formula  space group  theory  cation-site CO adsorption energy [eV]
CuV(PO4)2 (10-1) surface  P21/m, no. 11  r2SCAN meta-GGA  -0.63